DFT results

Task: estimate the PBEsol+DMFT result for Mo2CuAl3 (space group P6_3/mmc).
Answer: Sommerfeld coefficient γ 9.114 mJ/(mol K²)

Task: estimate the PBEsol+DMFT result for Rh2Ni12CuAg (space group Cmmm).
Answer: Sommerfeld coefficient γ 201.4 mJ/(mol K²)

Q: What does PBEsol+DMFT give for Fe3Sn (space group Pm-3m)?
A: The Sommerfeld coefficient γ is 123.92 mJ/(mol K²).

Q: What does PBEsol+DMFT give for L12 TiPt3 (space group Pm-3m)?
A: The Sommerfeld coefficient γ is 2.992 mJ/(mol K²).

Task: estimate the PBEsol+DMFT result for CoGaGe (space group P4/nmm).
Answer: Sommerfeld coefficient γ 5.634 mJ/(mol K²)

Task: estimate the PBEsol+DMFT result for V (space group Im-3m).
Answer: Sommerfeld coefficient γ 5.527 mJ/(mol K²)
When it is measured, the Sommerfeld coefficient is 9.9 mJ/(mol K²) (bcc).

Q: What does PBEsol+DMFT give for CdRh2Al (space group Fm-3m)?
A: The Sommerfeld coefficient γ is 3.556 mJ/(mol K²).

Q: What does PBEsol+DMFT give for SiNbO4 (space group I-4m2)?
A: The Sommerfeld coefficient γ is 14.466 mJ/(mol K²).

Task: estimate the PBEsol+DMFT result for YTiPt6 (space group P4/mmm).
Answer: Sommerfeld coefficient γ 8.528 mJ/(mol K²)

Q: What does PBEsol+DMFT give for ZrNi2Si2 (space group I4/mmm)?
A: The Sommerfeld coefficient γ is 6.345 mJ/(mol K²).

Q: What does PBEsol+DMFT give for ZrTiTa2Ge2 (space group I4mm)?
A: The Sommerfeld coefficient γ is 7.440 mJ/(mol K²).

Q: What does PBEsol+DMFT give for HfTiSe2Te2 (space group P3m1)?
A: The Sommerfeld coefficient γ is 4.674 mJ/(mol K²).

Q: What does PBEsol+DMFT give for Co4Ga (space group I4/m) (ε_biax = -1.2% in the (001) plane)?
A: The Sommerfeld coefficient γ is 49.850 mJ/(mol K²).

Task: estimate the PBEsol+DMFT result for V2Ni5Pd (space group I4/mmm).
Answer: Sommerfeld coefficient γ 98.72 mJ/(mol K²)

Task: estimate the PBEsol+DMFT result for Ir2Co3Ni3 (space group Pmn2_1) (superlattice with 2/2 periodicity).
Answer: Sommerfeld coefficient γ 94.48 mJ/(mol K²)

Q: What does PBEsol+DMFT give for Hf4PdHg (space group P4/mmm)?
A: The Sommerfeld coefficient γ is 9.996 mJ/(mol K²).